According to DFT (r2SCAN), a neutral Ir vacancy in CoIr2 (space group Immm) (Ir-rich) has a formation energy E_f of 1.9 eV. At the DFT (r2SCAN) level, a neutral lithium interstitial (Li_i) in orthorhombic La2GeS5 (space group #55) (32-atom supercell, referenced to the pure elements) (remark: doubtful: a reported test of magnetic order or of stability may not show what is said of it) shows a formation energy E_f of -1.8 eV. According to DFT (r2SCAN), the neutral manganese vacancy (V_Mn) in cubic NbMnCoGa (space group #216) (32-atom supercell, referenced to the pure elements) has a formation energy E_f of -0.2 eV. At the MACE-MPA-0 (machine-learned potential) level, the neutral lead vacancy (V_Pb) in rock-salt lead monotelluride (supercell of 32 atoms, under tellurium-rich conditions) shows a formation energy E_f of 0.8 eV.